Hf4CaN6 [Cmcm], V_N^{×} defect, N-rich by r2SCAN meta-GGA -> formation enthalpy 2.47 eV
stannite CdCu2SiTe4 [I-42m], V_Cu^{×} defect, Cu-rich by r2SCAN+rVV10 -> formation enthalpy 0.08 eV
Cs2PbPdCl6 [Fm-3m], neutral O interstitial, 40-atom cell, from the pure elements by r2SCAN meta-GGA -> formation enthalpy 1.11 eV
MnCuYGe2 [I-4m2], V_Mn^{×} defect, 25-atom cell, from the pure elements by GGA-PBEsol -> formation enthalpy 0.37 eV
Al3Ni2Co6Rh [Fmmm], N_i^{×} defect, 36-atom cell, from the pure elements by PET-OMat-S (machine-learned potential) (remark: doubtful: it relaxed to a cell whose proportions differ from the given one's by over 8%) -> formation enthalpy -0.11 eV
IrRu7O16 [Immm], V_Ir^{×} defect, Ir-rich by r2SCAN meta-GGA -> formation enthalpy 3.03 eV
HgBa2S3 [Pnma], V_S^{×} defect (site 3 of 3), 48-atom cell, from the pure elements by HSE06 hybrid DFT -> formation enthalpy 1.79 eV
LaCa6Te8 [I4/mmm], Te_i^{×} defect, 30-atom cell, from the pure elements by HSE06 hybrid DFT (remark: doubtful: it includes the strain energy of another functional's geometry) -> formation enthalpy 0.33 eV
Hg3SeTe2 [P3m1], neutral Hg-on-Se antisite (site 2 of 2), 36-atom cell, from the pure elements by HSE06 hybrid DFT (remark: doubtful: it includes the strain energy of another functional's geometry) -> formation enthalpy 1.76 eV
SnInSr2 [Fm-3m], V_Sr^{×} defect, 32-atom cell, from the pure elements by HSE06 hybrid DFT (remark: doubtful: it includes the strain energy of another functional's geometry) -> formation enthalpy 1.21 eV
Bi2Sr5O2 [P4/mmm], V_Bi^{×} defect, site 1d at 0.5 0.5 0.5, Bi-rich by r2SCAN+rVV10 -> formation enthalpy 3.57 eV
Ni3Pt3Ti2 [Pmmm], Pt_Ti^{×} defect, 32-atom cell, from the pure elements by r2SCAN+rVV10 -> formation enthalpy 2.80 eV
ZnCo3Fe8O16 [P-4m2], neutral O vacancy, O-rich by r2SCAN+U -> formation enthalpy 4.36 eV
FeLa4Sb2S10 [Pbcm], V_Sb^{×} defect, site 4d at 0.04 0.96 0.25, Sb-rich by r2SCAN meta-GGA -> formation enthalpy 0.54 eV
B9C3N8 [P-4m2], V_N^{×} defect, N-rich by r2SCAN meta-GGA -> formation enthalpy 5.20 eV
TiW2HfO8 [Imm2], V_W^{×} defect (site 1 of 2), 36-atom cell, from the pure elements by TM (remark: doubtful: it includes the strain energy of another functional's geometry) -> formation enthalpy -0.44 eV
Li2K2SSe [P4mm], S_Se^{×} defect, 24-atom cell, from the pure elements by PET-OMat-S+D3(BJ) (machine-learned potential) -> formation enthalpy -0.30 eV
MoVC [P3m1], Va_Mo^{×} defect, 27-atom cell, from the pure elements by vdW-DF-cx (remark: doubtful: it includes the strain energy of another functional's geometry) -> formation enthalpy 3.94 eV
Tl2YAcSe4 [P2/m], Y_Tl^{×} defect (site 1 of 2), 32-atom cell, from the pure elements by MACE-MPA-0 (machine-learned potential) -> formation enthalpy -1.33 eV
Zr3Gd4O12 [P-1], V_Gd^{×} defect, site 2i at 0.38 0.7 0.87, Gd-rich by r2SCAN meta-GGA -> formation enthalpy 13.54 eV
CuAgHf2 [P4mm], V_Hf^{×} defect (next to 4 Ag, 2 Cu and 8 Hf), 32-atom cell, from the pure elements by r2SCAN meta-GGA -> formation enthalpy 3.00 eV
In8PAs6Sb [Fmm2], neutral In vacancy (next to 4 As), 32-atom cell, from the pure elements by PET-OMat-S+D3(BJ) (machine-learned potential) -> formation enthalpy 3.00 eV
BaScAsO5 [C2/c], neutral O vacancy (site 2 of 3), 32-atom cell, from the pure elements by r2SCAN+D3(BJ)-ATM -> formation enthalpy 3.13 eV
Ti5C3P2 [R-3m], V_Ti^{×} defect (site 1 of 3), 40-atom cell, from the pure elements by HSE06 hybrid DFT (remark: doubtful: it includes the strain energy of another functional's geometry) -> formation enthalpy 8.14 eV
ordered W0.25Mo0.75 [Fm-3m], V_W^{×} defect, W-rich by r2SCAN meta-GGA -> formation enthalpy 3.20 eV
NbMo7 [R-3m], neutral Nb-on-Mo antisite (site 1 of 3), 32-atom cell, Nb-rich by HSE06 hybrid DFT (remark: doubtful: it includes the strain energy of another functional's geometry) -> formation enthalpy -0.44 eV
Pd3Pt3Ge2Si [P3], V_Ge^{×} defect (3-fold site), 27-atom cell, from the pure elements by HSE06 hybrid DFT (remark: doubtful: it includes the strain energy of another functional's geometry) -> formation enthalpy 2.95 eV
Hg3ZnSe2Te2 [R3m], neutral Zn vacancy, 32-atom cell, from the pure elements by GGA-PBEsol -> formation enthalpy 1.50 eV
stannite-type FeCu2GeS4, V_S^{×} defect, S-rich by r2SCAN meta-GGA -> formation enthalpy 2.58 eV
Hf4ZnInN2 [P-6m2], neutral N vacancy, 32-atom cell, from the pure elements by GGA-PBEsol -> formation enthalpy 4.67 eV
IrMg3 [P63/mmc], V_Mg^{×} defect, site 4f at 1/3 2/3 0.58, Mg-rich by r2SCAN meta-GGA -> formation enthalpy 1.05 eV
Cu2Ni3Ge2 [R-3m], neutral C interstitial, 28-atom cell, from the pure elements by r2SCAN meta-GGA -> formation enthalpy 2.82 eV